Simulation summary

## Au4BaSr7 [P3m1, No. 156]
SevenNet-l3i5 (machine-learned potential) results
volume of the unit cell: 542.6 Å³
number of formula units Z: 1

## Nb8Ni3Ru [C2/m]
r²SCAN+SOC results
volume of the unit cell (24 atoms): 378.2 Å³

## Ta2Si (ditantalum silicide) [Fm-3m, No. 225]
rev-vdW-DF2 results
volume of the unit cell (Z = 4): 219.3 Å³

## HfO8Sn3 [C222, No. 21]
r2SCAN results
volume of the unit cell (Z = 2): 329.9 Å³

## MgZnTeS [P3m1]
r²SCAN+rVV10 results
volume of the unit cell: 101.8 Å³
number of formula units Z: 1

## C7H6N4Se3 [P-1, No. 2]
HSE06+D3 results
volume of the unit cell: 540.4 Å³
number of formula units Z: 2

## ScPt2Ga4 [R-3m]
HSE06 results
volume of the unit cell (hexagonal axes): 348.6 Å³
number of atoms in the cell: 21

## Ga5N2Sb3 [Imm2]
HSE06 results
volume of the unit cell: 376.1 Å³
number of formula units Z: 2

## NiAs-type nickel(II) sulfide
HSEsol results
volume of the unit cell: 55.76 Å³
number of formula units Z: 2

## CuLuS2SeSr [Cmcm, No. 63]
r2SCAN results
volume of the unit cell: 536.6 Å³
number of atoms in the cell: 24

## KBeScSe3 [Cmcm]
r2SCAN results
volume of the unit cell: 580.8 Å³
number of formula units Z: 4

## Cu2GeHgSe3Te [Cm, No. 8]
HSE06 results
volume of the unit cell (16 atoms): 396.0 Å³
volume per atom: 24.75 Å³

## BaCoSO [Cmcm]
PET-OMat-S (machine-learned potential) results
volume of the unit cell: 323.6 Å³
number of formula units Z: 4

## BiScO3 (bismuth scandate) [Pm-3m, No. 221]
LAK results
volume of the unit cell: 68.35 Å³
number of formula units Z: 1

## Al3As2P [P3m1, No. 156]
PBE results
volume of the unit cell (Z = 2): 271.9 Å³
volume per atom: 22.66 Å³

## Cd3SSe2 [Cmc21, No. 36]
PBEsol results
volume of the unit cell (24 atoms): 646.4 Å³

## Pt (platinum)
r2SCAN results
volume of the unit cell (4 atoms): 61.18 Å³
volume per atom: 15.29 Å³

## W7ReC8 [P-6m2]
r2SCAN results
volume of the unit cell (16 atoms): 165.4 Å³

## CuPt4 [P-3m1, No. 164]
r2SCAN results
volume of the unit cell (Z = 1): 73.40 Å³

## BrCa2Cl5Cs2 [I4/mmm, No. 139]
PBE results
volume of the unit cell: 671.9 Å³
number of formula units Z: 2

## AlNaP2S3Se3 [P1, No. 1]
optB88-vdW results
volume of the unit cell (Z = 1): 230.5 Å³

## Ge2Te5 [C2/m, No. 12]
r2SCAN results
volume of the unit cell: 466.0 Å³
number of atoms in the cell: 14

## GaInTe2 [R-3m, No. 166]
r2SCAN results
volume of the unit cell (hexagonal axes): 333.0 Å³
number of formula units Z: 3

## Ba2FePbS6 [P4/mmm, No. 123]
r2SCAN results
volume of the unit cell (10 atoms): 250.0 Å³